With Boltzmann equation in r²SCAN+rVV10, we obtain for Zn3SiP2Se2 (space group P-4m2) (temperature: 300) an average lattice thermal conductivity at 300 K (r2SCAN+rVV10) of 15.5 W m-1 K-1, a worst-direction phonon thermal conductivity k_ph at 300 K (Boltzmann transport, r2SCAN) of 11.22 W m-1 K-1, a ratio of largest to smallest principal lattice thermal conductivity at 300 K from the phonon Boltzmann equation at the r²SCAN level of 1.57, a mean ratio of phonon line width to phonon frequency at 300 K (DFT-BTE, r2SCAN) of 0.90 % and an off-diagonal fraction κ_OD/κ_L at 300 K (BTE, r2SCAN) of 0.65 %.
With vdW-DF-cx, we obtain for disodium trititanate (space group P2_1/m, monoclinic) (remark: without LO-TO splitting) a highest Γ-point phonon frequency of 888 cm-1.
Calculations on Ti2SnRu3O12 (space group I4_1md, tetragonal) with r²SCAN+U yield a magnetization M of 0.00 μB per atom.
With r²SCAN+rVV10, we obtain for Tl2BaTiS4 (space group Pmn2_1, orthorhombic) a principal component of the electric field gradient at the titanium site of 2.34 ×10²¹ V/m², an asymmetry parameter η of the Ti EFG tensor of 0.82, a Ti quadrupolar coupling constant C_Q (absolute value) of 13.9 MHz and a highest nuclear quadrupole resonance frequency of titanium of 2.77 MHz.
With r²SCAN with spin–orbit coupling, we obtain for holes in aragonite-type strontium carbonate a Seebeck coefficient (1e+18 cm⁻³ doping, 600 K) of 773 μV K⁻¹, a Seebeck coefficient (1e+19 cm⁻³ doping, 600 K) of 574 μV K⁻¹, a Seebeck coefficient (1e+20 cm⁻³ doping, 600 K) of 376 μV K⁻¹ and a Seebeck coefficient (1e+21 cm⁻³ doping, 600 K) of 181 μV K⁻¹.
Calculations on a native S interstitial in BaTb2S4 (space group Pnma, orthorhombic) with r²SCAN+rVV10 with HSE06 band edges (remark: further charges may be stable; 4f levels left out) yield a trap level E_t − E_v (2+/0) of 0.31 eV, a trap depth E_c − E_t (2+/0) of 2.27 eV, a trap level E_t − E_v (0/2−) of 2.09 eV and a trap depth E_c − E_t (0/2−) of 0.49 eV.
With r2SCAN meta-GGA, we obtain for LaMgAg4Al2 (space group R-3m, rhombohedral) a hyperbolic spectral bandwidth Δ(ħω) of 0.00 eV and an absorptive part ε_2 of the interband dielectric function averaged from 800 to 2500 nm of 40.
Calculations on NbFeAl (space group Imma) with r2SCAN meta-GGA yield a magnetization M of 0.00 μB per atom.
Calculations on CdI2-type SiS2 (space group P-3m1) (at 300 K) with r²SCAN+rVV10 yield a cubic anharmonicity of the forces at classical thermal amplitudes as a percentage of the harmonic term of 13, a four-phonon percentage of the total scattering rate of heat-carrying phonons of 4 and a Wigner coherence term as a percentage of total κ_L of 1.
With HSE06 hybrid DFT, we obtain for Hf2TiTaN (space group P4/mmm, tetragonal) a D(E) averaged from about 0.2 eV below to about 0.2 eV above E_F of 0.404 states/eV per atom.
Calculations on Cs3AgCa2Cl9 (space group P-3m1, trigonal) with r2SCAN meta-GGA yield an average spin moment per Ag atom including induced moments of 1 μ_B.
Calculations on S on the N site in 3C-aluminium nitride (at the chemical potential limit most favorable to the defect) with r²SCAN with HSE06 band edges yield a formation energy ΔE_f with the Fermi level at the center of the bandgap of 0.50 eV.
Calculations on sodium manganese trichloride (space group R-3, rhombohedral) (+3% biaxial strain parallel to (11-20), zero out-of-plane strain) with r2SCAN meta-GGA (remark: without LO-TO splitting) yield a highest Γ-point phonon frequency of 228 cm-1.
With PBEsol+DMFT, we obtain for Sr2Ni3(10-10) (space group P-3m1, trigonal) (10.5 Å thick layer) a largest long-lived d-shell local moment in the paramagnetic state of 0.324 μ_B, a max. d-shell μ_inst of 0.996 μ_B and a mass enhancement factor of 1.776.
With r²SCAN+rVV10 with HSE06 band edges, we obtain for Fm-3m Au (111) on top of R-3 ZnPdF6 (0001) (remark: this method failed a lab check: a barrier's change between two metals on one substrate) an E_c − E_F at the interface of 0.785 eV and an E_F − E_v at the interface of 3.12 eV.
With r2SCAN meta-GGA, we obtain for VCoCuGa (space group F-43m, cubic) a magnetization M of 0.00 μB per atom.
Calculations on ordered MgS0.8Se0.2 (space group C2/m, monoclinic) with HSE06 hybrid DFT (remark: doubtful) yield a CBM effective mass of 0.32 m₀.
With r2SCAN meta-GGA, we obtain for Rb2Mg(TeO3)2 (space group R-3m, rhombohedral) an E_above_hull of 24 meV per atom, a crystal binding energy relative to isolated atoms of 3.98 eV/atom, a D_calc of 4.68 g/cm^3 and a DFT+SOC formation energy of -1.715 eV/atom.
With r²SCAN+U, we obtain for Rb2NaNiF6 (space group I4/mmm, tetragonal) a Curie–Weiss temperature of 1.1 K.
Calculations on B2 VMn with r2SCAN meta-GGA yield a ΔE_f of -0.22 eV/atom.
With r2SCAN meta-GGA, we obtain for Y4Al2O9 (space group P21/c) an electron effective mass for density of states calculations of 0.51 m₀, a conduction-band effective DOS at 300 K of 9.1e+18 cm⁻³, an E_CB2 − E_CB1 of 0.78 eV, an effective mass of a hole (m*_h) of 9.9 m₀, a valence-band density-of-states effective mass of 14 m₀ and an effective density of states at the valence band edge at 300 K of 1.3e+21 cm⁻³.
Calculations on BaMnS3 (space group P6_3/mmc, hexagonal) with r2SCAN meta-GGA (remark: has imaginary modes; without LO-TO splitting) yield a highest Γ-point phonon frequency of 358 cm-1.
With r²SCAN shifted to the HSE06 gap, we obtain for Sr3TiO5 (space group I4/mcm, tetragonal) a refractive index in the long-wavelength limit of 1.89, an ε_∞ of 3.58, an index of refraction at 589 nm of 1.93, a Δn(λ → ∞) of 0.037, a refractive-index anisotropy at 589 nm of 0.041 and a reciprocal dispersive power of 38.
Calculations on Au on the Al site in Ti4AlN3 (space group P6_3/mmc, hexagonal) (dopant: Au, 16.7%) with r2SCAN meta-GGA yield a cell length a of 2.989 Å, a cell parameter along the c axis of 23.44 Å, an average distance from the impurity site to the 12 nearest atoms of 2.926 Å and a ΔV_atom/V_atom of 0.385 %.